DFT results

Q: What does r2SCAN + SOC give for rhombohedral Cr8Mn3S16Zn in R3m?
A: The anisotropy constant K is -0.0041 MJ/m³, the E_MCA is -0.0012 meV per magnetic atom and the spin magnetization is 0.43 T.

Q: What does DFT-r2SCAN give for CrRhP in Pnma?
A: The Drude plasma frequency is 0.64 eV, the r.m.s. Fermi speed is 1.41 ×10⁵ m/s, the ρ·λ is 203 ×10⁻¹⁶ Ω m², the minimum plasma frequency is 0.61 eV, the plasma frequency along the direction where it is highest is 0.66 eV and the resistivity scaling figure of merit ρλ for the best axis is 181 ×10⁻¹⁶ Ω m².

Q: What does DFT-r2SCAN give for monoclinic ErHo2Na3S6 in C2/m?
A: The ΔHf is -2.15 eV/atom.

Q: What does r2SCAN+rVV10 with HSE06 band edges give for the La2Zr2O7 (110)/cubic CdSe (110) heterojunction?
A: The barrier height for holes going from La2Zr2O7 to CdSe is -1.45 eV and the barrier height for electrons going from CdSe to La2Zr2O7 is 2.71 eV.

Q: What does Boltzmann equation in r2SCAN give for rhombohedral CGaNSi in R3m (temperature: 300)?
A: The r²SCAN-calculated mean κph at 300 K is 162.2 W/(m K), the minimum principal component of κph(300 K) from the BTE at the r²SCAN level is 130.16 W/(m K), the anisotropy factor κ_lat(max)/κ_lat(min) at T = 300 K from the BTE with the r2SCAN meta-GGA is 1.37, the mean relative phonon linewidth at 300 K (BTE, r2SCAN) is 0.30 % and the relative coherence contribution to the lattice thermal conductivity at 300 K (BTE, r2SCAN) is 0.00 %.

Task: estimate the r2SCAN+rVV10 result for C8H18Cu3N12O6S2 in P-1.
Answer: hole mass 15° off the bc-plane normal 4.2 m₀, m*h (20° off [01−1]) 11 m₀ and m*h (19° off [011]) 23 m₀

Q: What does r2SCAN+U give for the (0001) surface plane of trigonal As2CoO6 in P-31m (terminated by half a plane of Co over 3 O)?
A: The atom-projected moment m of the Co atoms closest to the surface is 2.46 Bohr magnetons.

Q: What does r2SCAN+rVV10 give for double-layer MgAl2Se4 (remark: this method failed a lab check: work of separation)?
A: The reversible work of separation per unit interface area is 0.235 J/m^2.